W3MnSi8 (P4/mmm, #123) by r2SCAN (remark: the magnetic order is undecided) -> total spin moment 0.92 μB/formula unit
dinitrogen tetroxide (Im-3, #204) by r2SCAN+rVV10 -> magnetic moment 0.00 μB/formula unit
Sc2MnCdC (P4/mmm, #123) by PBEsol+SOC -> total magnetic moment 0.00 μB/formula unit
Sr2RuHfO6 (P4/mmm, #123) by HSE06 (remark: another spin order may be lower) -> magnetic moment 2.12 μB per formula unit